## ZrMnP in Pnma, #62
r2SCAN results
density: 6.62 g/cm³
energy above competing phases: -58 meV/atom
cohesive energy: 5.20 eV/atom
states at Fermi level: 0.27 per eV per atom